formula; space group; theory; result; observed
Rb4P2Se9; C2/c, monoclinic; r²SCAN+rVV10; "modulus of elasticity in shear 8 GPa; Young modulus 21 GPa"; -
La2YInN; P4/mmm, tetragonal; r²SCAN+rVV10; "modulus of elasticity in shear 51.0 GPa; Young modulus 125 GPa; Poisson's ratio 0.23; D_calc 6.50 g/cm³; bulk modulus of elasticity 77.5 GPa; universal anisotropy index A^U 0.22"; -
La8GeSe7; Fm-3m, cubic; r²SCAN+rVV10; "modulus of elasticity in shear 38.7 GPa; Young modulus 98.7 GPa; Poisson's ratio 0.28; D_calc 6.33 g/cm³; bulk modulus of elasticity 73.4 GPa; universal anisotropy index A^U 2.2"; -
Ag2CoF6; P21/c; r²SCAN+U; "modulus of elasticity in shear 12.1 GPa; Young modulus 32.4 GPa; Poisson's ratio 0.34; D_calc 5.06 g/cm³; bulk modulus of elasticity 28.9 GPa; universal anisotropy index A^U 2.9"; -
C18H16BrN; P-1, triclinic; r²SCAN+rVV10; "modulus of elasticity in shear 3.6 GPa; Young modulus 9.7 GPa; Poisson's ratio 0.36; D_calc 1.62 g/cm³; bulk modulus of elasticity 11.0 GPa; universal anisotropy index A^U 1.9"; -
NiCuSnSb; Pmma, orthorhombic; DFT (r2SCAN); "modulus of elasticity in shear 46 GPa; Young modulus 119 GPa"; -
Mg4Hg11CrS16; I-42m; r²SCAN+rVV10; "modulus of elasticity in shear 14 GPa; Young modulus 40 GPa"; -
Fe2O3; C2/m; r²SCAN+U+rVV10; "modulus of elasticity in shear 40 GPa; Young modulus 106 GPa"; "Fe2O3 (hematite, R-3c): Young's modulus 275 GPa; Fe2O3 (trigonal, R-3c): shear modulus 93 GPa (293 K, polycrystal average from single-crystal data)"
ZnAl2As2Te; Pmn21, orthorhombic; DFT (r2SCAN); "modulus of elasticity in shear 37 GPa; Young modulus 94 GPa"; -
ZrS3 (zirconium trisulfide); P21/m, monoclinic; r²SCAN+rVV10; "modulus of elasticity in shear 26.1 GPa; Young modulus 65.0 GPa; Poisson's ratio 0.25; D_calc 3.72 g/cm³; bulk modulus of elasticity 37.7 GPa; universal anisotropy index A^U 2.3"; density 3.66 g/cm³ (monoclinic, 298 K)
HfMoMn4; F-43m, cubic; DFT (r2SCAN); "modulus of elasticity in shear 83.4 GPa; Young modulus 200 GPa; Poisson's ratio 0.20; D_calc 9.20 g/cm³; bulk modulus of elasticity 110 GPa; universal anisotropy index A^U 0.01"; -
Ca2MgZn9; R-3m; DFT (r2SCAN); "modulus of elasticity in shear 23.8 GPa; Young modulus 63.5 GPa; Poisson's ratio 0.33; D_calc 5.41 g/cm³; bulk modulus of elasticity 63.7 GPa; universal anisotropy index A^U 0.81"; -